tetragonal Mo5Si3 (I4/mcm) by HSE06+D3 -> volume of the conventional unit cell 432.3 Å³, number of atoms in the cell 32
ZrS2 (P21/c) by DFT (PBEsol) -> unit cell volume (Z = 4) 238.4 Å³
Ba2YSbO6 (R-3) by DFT-LDA -> cell volume V (hexagonal axes, 30 atoms) 433.2 Å³
hexagonal TaB2 by DFT (PBEsol) -> unit cell volume (3 atoms) 27.15 Å³
Ba2ZrTiO6 (P4mm) by MACE-MPA-0 (machine-learned potential) -> unit cell volume 143.1 Å³, number of atoms in the cell 10
TaNbVC2 (R3m) by r2SCAN meta-GGA -> cell volume (hexagonal axes) 179.5 Å³, number of atoms in the cell 15, volume per atom 11.97 Å³
Sc2ZrAs2Se2 (Pmmm) by DFT (PBEsol) -> unit cell volume (Z = 1) 153.2 Å³, volume per atom 21.89 Å³
SrNdZnTaO6 (F-43m) by SevenNet-l3i5 (machine-learned potential) (remark: not the ground state) -> cell volume V 522.5 Å³, number of atoms in the cell 40, volume per atom 13.06 Å³